Simulation summary

Mn3WZr2 [No. 166] | DFT-r2SCAN | principal EFG component Vzz at the Mn site -2.96 ×10²¹ V/m² | ηQ(Mn) 0.43 | Mn NQCC (absolute value) 23.6 MHz | highest ν_NQR(Mn) 6.85 MHz